{"formula": "Al2 Ni1 Sc1", "sg": "Cmcm, no. 63", "xc": "DFT (r2SCAN)", "longest center-to-vertex distance in the Ni coordination polyhedron [Å]": 2.916}